DFT-r2SCAN run on Nd5Ga3 (space group I4/mcm) finished: Nd 5d orbital occupancy per atom = 2.1, band center ε_5d − EF of occupied Nd states = -1.37 eV, Ga 4s orbital occupancy per atom = 1.2, band center ε_4s − EF of occupied Ga states = -6.00 eV, Ga 4p orbital occupancy per atom = 2.3, band center ε_4p − EF of occupied Ga states = -1.44 eV
DFT-PBEsol run on Mg4NiCu (space group I422) finished: enthalpy of formation = -0.12 eV per atom